Computed values

LDA run on cubic Au₂HfMg in Fm3̄m finished: unit cell volume = 280.3 Å³, number of formula units Z = 4